DFT results

Ce4GeTe3 (I4/mmm) by r2SCAN+rVV10 -> unit cell volume 513.1 Å³, number of formula units Z 2, volume per atom 32.07 Å³
rock-salt TiN (Fm-3m) by SCAN -> volume of the unit cell (Z = 4) 75.95 Å³
Cr4VN3 (P63/mmc) by GGA-PBEsol -> unit cell volume 153.7 Å³, number of atoms in the cell 16, volume per atom 9.603 Å³
InI3 (R-3) by HSEsol -> cell volume (hexagonal axes, Z = 6) 955.2 Å³, volume per atom 39.80 Å³
ZrTi4N6 (Cmcm) by r²SCAN -> cell volume 444.0 Å³, number of formula units Z 4
Mo3Cu (P2/m) by GGA-PBEsol -> unit cell volume 58.09 Å³, number of atoms in the cell 4
Y2Pt2PSb (R3m) by GGA-PBE -> unit-cell volume (hexagonal axes) 407.1 Å³, number of formula units Z 3
NaGaSnO4 (I-4) by r²SCAN -> unit cell volume (Z = 2) 223.3 Å³
PdSn3 (Cmce) by PET-OMat-S (machine-learned potential) -> cell volume V (32 atoms) 758.4 Å³
Ag2HgGeTeSSe2 (P1) by MS1 -> volume of the unit cell 218.0 Å³, number of atoms in the cell 8, volume per atom 27.25 Å³
Hf2Ge3Te (Cmcm) by r²SCAN -> unit cell volume 499.4 Å³, number of formula units Z 4
Y2ZrCo (Pnma) by r²SCAN -> unit-cell volume (16 atoms) 383.7 Å³, volume per atom 23.98 Å³